Formula & Symmetry & Case & Method & Remark & Result \\
\hline
tetragonal Sr$_{4}$BiPO & I4mm & - & r2SCAN+rVV10 and r2SCAN & - & α$_{e}$ 1.16; polaronic binding energy of a conduction electron 30 meV; polaron-renormalized electron effective mass 0.34 m0; hole–LO-phonon Fröhlich coupling α$_{h}$ 1.78; binding energy E$_{pol}$ of a hole polaron 47 meV \\
triclinic FeSb$_{3}$O$_{6}$ & P-1 & - & r2SCAN+U+rVV10 & - & heat of formation -1.47 eV per atom \\
Au3Pd7 & C2/m & - & EAM (force field) & - & bulk modulus B$_{0}$ 181 GPa \\
orthorhombic W$_{2}$CoB$_{2}$ & Immm & - & r²SCAN & - & mean linear thermal expansion coefficient at 300 K within the full quasi-harmonic approximation (r2SCAN) 5.7 ×10⁻⁶ K⁻¹; fraction of the positive contribution to thermal expansion canceled by modes with negative Grüneisen parameters at 300 K (r2SCAN) 0.00 % \\
tetragonal RhAl$_{8}$(101) surface & I4/mmm & 10.7 Å thick layer & HSEsol & doubtful: it includes the strain energy of another functional's geometry & surface energy γ 1.17 J m-2 \\
orthorhombic In$_{2}$SnSiP$_{4}$ & Fmm2 & - & r²SCAN & - & ħω_p 1.55 eV; v$_{F}$,rms 6.03 ×10⁵ m/s; resistivity–mean free path product (ρλ) 128 ×10⁻¹⁶ Ω m²; smallest intraband plasma frequency 0.99 eV; ħω_p (max) 2.16 eV; resistivity × MFP along the best axis 71.6 ×10⁻¹⁶ Ω m² \\
hexagonal K$_{2}$TiF$_{6}$ (potassium hexafluorotitanate(IV)) & P6$_{3}$mc & conduction-band electrons & r2SCAN with spin–orbit coupling & The electrons are so heavy that they may hop rather than move in bands, which the calculation assumes & Seebeck coefficient at 300 K and a carrier concentration of 1e+18 cm⁻³ -909 μV K⁻¹; Seebeck coefficient at 300 K and a carrier concentration of 1e+19 cm⁻³ -710 μV K⁻¹; Seebeck coefficient at 300 K and a carrier concentration of 1e+20 cm⁻³ -512 μV K⁻¹; Seebeck coefficient at 300 K and a carrier concentration of 1e+21 cm⁻³ -312 μV K⁻¹ \\
B2 FeCo & - & Mo at infinite dilution & r²SCAN & it replaces Fe & dissolution enthalpy under solute-saturated conditions 1.15 eV; relaxation volume ΔV$_{rel}$ 4.1 Å³ per solute atom; magnetic moment of the solute atom 0.3 μ_B \\
WSi$_{2}$/Si(001) metal-semiconductor junction, with segregated Sb & - & - & r2SCAN with HSE06 band edges & this method failed a lab check: a barrier's change on adding atoms & electron injection barrier 0.421 eV; hole injection barrier 0.698 eV \\
cubic ZnTe(111)B/trigonal Ge$_{2}$Sb$_{2}$Te$_{5}$(0001) & - & - & r2SCAN+rVV10 & - & work per unit area to separate the interface into two free surfaces 0.370 J m-2; shortest film–substrate distance 2.69 Å; interface dipole Δ 1.34 eV \\
rhombohedral CuCo$_{4}$NiGa$_{2}$ & R-3m & - & PBEsol & - & density of states within about 0.2 eV of the Fermi energy 1.018 states/eV per atom; spin polarization P close to the Fermi level -62.60 %; largest on-site spin moment 0.873 μ_B \\
orthorhombic Ba$_{4}$SeS$_{2}$Te & Pmmm & - & r²SCAN & - & min. optical phonon freq. at Γ (imag. as negative) 41.78 cm^-1; mean clamped-ion dielectric constant 4.736; long-wavelength refractive index n$_{∞}$ averaged over polarisation directions 2.176 \\
Mg6AuGa5 & Cmmm & - & r²SCAN & - & wavelength of the reflectance dip 460 nm; reflectivity at the dip wavelength 57 % \\
6H-ZnS & P63mc & S vacancy, site 2b at 1/3 2/3 0.29 & HSE06 & - & charge-state transition level (0/+2) referenced to the VBM 1.60 eV; charge-state transition level (0/+2) under the CBM 1.79 eV; charge-state transition level (-1/0) referenced to the VBM 3.08 eV; charge-state transition level (-1/0) under the CBM 0.31 eV; charge-state transition level (-2/-1) referenced to the VBM 3.16 eV; charge-state transition level (-2/-1) under the CBM 0.24 eV \\
tetragonal CaTiPd$_{2}$ & P4/mmm & - & r²SCAN & - & heat of formation -0.59 eV per atom \\
trigonal HfMn$_{3}$Ga$_{8}$ & P3m1 & under an applied pressure of 3 GPa & BLYP & - & net magnetic moment μ 0.82 Bohr magnetons per atom \\
tetragonal NbFe$_{2}$Ni$_{9}$ & P4/mmm & - & r²SCAN & - & heat of formation -0.15 eV per atom \\
hexagonal RuI$_{3}$ (ruthenium triiodide) & P6$_{3}$/mcm & - & vdW-DF-C09 & - & atomic volume 30.8 Å^3/atom \\
MgTeCl6 & C2/m & - & r2SCAN+rVV10 & - & convex hull distance ΔE$_{hull}$ 79 meV atom⁻¹; cohesive energy per atom 2.78 eV per atom; volumetric mass density 2.97 g/cm^3; ΔH$_{f}$ (incl. SOC) -1.251 eV per atom \\
rhombohedral RuPtNiSi3 & R3m, rhombohedral & - & SG4 & - & density of states within about 0.2 eV of the Fermi energy 0.646 states/eV per atom \\
TiS$_{3}$ monolayer/Ta$_{2}$Se interface & - & - & r2SCAN+rVV10 with HSE06 band edges & this method failed a lab check: a barrier's change between two contacts, against spectra & electron injection barrier 0.235 eV; hole injection barrier 0.88 eV \\
tetragonal VRu$_{3}$Si$_{2}$ & P4/mmm & - & r²SCAN & - & V 3d orbital occupancy per atom 3.8; occupied V 3d band centre relative to E$_{F}$ -2.54 eV; Ru 4d orbital occupancy per atom 7.5; occupied Ru 4d band centre relative to E$_{F}$ -3.44 eV; Si 3p orbital occupancy per atom 2.6; occupied Si 3p band centre relative to E$_{F}$ -5.35 eV \\
cubic thallous iodide & - & - & r2SCAN+rVV10 & - & mean force-constant self-term for Tl 16 N/m; mean force-constant self-term for I 27 N/m \\
orthorhombic BaZnOSe & Cmcm & - & HSEsol & - & atomic volume 20.2 Å^3/atom \\